Calculated properties

Ni4Co3 (C2/m, No. 12); r²SCAN; DOS within ~0.2 eV of EF 0.856 states/eV per atom; spin polarization P close to the Fermi level -67.23 %; largest local spin magnetic moment μ_spin 1.961 μB